First-principles data

With DFT-r2SCAN, we obtain for IrSnO₄ [Cmmm, orthorhombic] a unit cell volume of 137.6 Å³ and a number of atoms in the cell of 12. With DFT-PBEsol, we obtain for AlNaO₂ [I4̄2d, tetragonal] a unit cell volume of 195.6 Å³ and a number of formula units Z of 4. With DFT-HSE06, we obtain for Cd₄PbS₅ [Imm2, orthorhombic] a unit cell volume (Z = 2) of 546.1 Å³. Calculations on Al₂Mg₂Ba [Cm, monoclinic] with PET-OMat-S (machine-learned potential) yield a unit cell volume (20 atoms) of 555.5 Å³. Calculations on Ir [Im-3m] with DFT-PBEsol yield a unit cell volume of 29.22 Å³ and a number of atoms in the cell of 2. Calculations on AlGa₂P₃ [Cm, monoclinic] with GFN1-xTB (tight binding) yield a unit cell volume (Z = 4) of 530.5 Å³. Calculations on RaSrPb2O6 [Pmc21] with DFT-r2SCAN yield a unit cell volume (Z = 2) of 312.2 Å³ and a volume per atom of 15.61 Å³. With PET-OMAD-S (machine-learned potential), we obtain for Sn₂GeSiO₈ [Cmmm, orthorhombic] a unit cell volume (24 atoms) of 248.2 Å³. Calculations on Sr₃O₆S [P1̄, triclinic] with DFT-r2SCAN yield a unit cell volume of 1175 Å³, a number of formula units Z of 8 and a volume per atom of 14.69 Å³. Calculations on TiW₃ [P4/mmm, tetragonal] with DFT-PBEsol yield a unit cell volume (4 atoms) of 62.13 Å³. With PBE0, we obtain for Ca₃GeF₂ [Cmcm, orthorhombic] a unit cell volume (24 atoms) of 520.7 Å³. With PET-OMat-S (machine-learned potential), we obtain for Te [C2/m, monoclinic] (remark: doubtful: it relaxed to a cell whose proportions differ from the given one's by over 8%) a unit cell volume of 201.5 Å³, a number of atoms in the cell of 6 and a volume per atom of 33.59 Å³. Calculations on TlYS₂ [R3̄m, rhombohedral] with DFT (LDA) yield a unit cell volume (hexagonal axes, 12 atoms) of 290.1 Å³. With DFT-r2SCAN, we obtain for ordered Cs₀.₇₅Li₀.₂₅Sn [Cmcm, orthorhombic] a unit cell volume of 1538 Å³, a number of atoms in the cell of 32 and a volume per atom of 48.06 Å³. Calculations on Li4ZnGa2 [R-3m] with DFT-r2SCAN yield a unit cell volume (hexagonal axes) of 308.3 Å³ and a number of atoms in the cell of 21. With rVV10, we obtain for ordered FeI₂.₅Br₀.₅ [Cm, monoclinic] (remark: doubtful: the run may have ended in a false, metastable or unconverged electronic or spin state) a unit cell volume of 500.2 Å³ and a number of atoms in the cell of 16.